Simulation summary

TiBaO (space group No. 2) by r2SCAN meta-GGA (remark: the magnetic order is undecided) => total magnetic moment per atom 0.07 μB per atom